DFT results

Compound; Space group; Theory; Remark; Result
Zr4Se5S; C2/m; r²SCAN; -; "principal EFG component Vzz at the S site -0.59 ×10²¹ V/m²; EFG asymmetry parameter η at the S site 0.41; absolute value of eQV_zz/h at the sulfur nucleus 0.990 MHz; highest S NQR frequency 0.508 MHz"
KTmGeCl6; No. 149; HSE; 4f levels left out; theoretical band gap 5.05 eV